Formula & Space group & System & Method & Remark & Result & experiment \\
\hline
LaSc(BO$_3$)$_2$ & R$\bar{3}$ & - & DFT-r2SCAN & has imaginary modes & most imaginary phonon frequency -46 cm-1; highest phonon frequency 1372 cm-1; highest longitudinal phonon frequency at gamma 1372 cm-1 & - \\
GdRu$_2$ & Fd$\bar{3}$m & - & DFT-HSE06 & not the ground state & net moment 0.07 μB per atom & GdRu2 (phase not stated): saturation moment per atom 2.12 μB \\
Tl$_2$GeF$_6$ (11$\bar{2}$0) surface & P$\bar{3}$m1 & 8.7 Å slab & DFT-r2SCAN & - & surface electron affinity 2.82 eV & - \\
HfZr$_2$TiS$_8$ & P2 & two-dimensional crystal, 2L & PET-MAD-S 1.6+D3(BJ) (machine-learned potential) & - & cleavage energy 0.39 J/m² & - \\
Ba$_2$CaAl$_2$P$_4$ & C2/m & at T = 300 K & r²SCAN+rVV10 & - & lattice thermal conductivity (a) 3.1 W/(m K); lattice thermal conductivity (b) 5.6 W/(m K); lattice thermal conductivity (c) 2.7 W/(m K) & - \\
Pb4Sn2SeTe5 & P3m1 & - & MACE-MPA-0 (machine-learned potential) & - & lowest optical phonon at the zone centre (negative if imaginary) 21.96 cm⁻¹ & - \\
glassy Si-S-Ge (36 at.% S and 25 at.% Ge, balance Si) & - & - & r²SCAN+rVV10 & a learned potential made the glass & density 2.984 g/cm³; Young's modulus 60.130 GPa; mean coordination 3.260; mean bond length 2.314 Å; formation energy -0.180 eV/atom & - \\
ZnAs & Pbca & (001) surface & HSE06, as a correction to r²SCAN+rVV10 & about 0.4 eV less on a face of like energy & surface ionisation energy by HSE06 at the most stable face 4.81 eV; surface electron affinity by HSE06 3.90 eV & - \\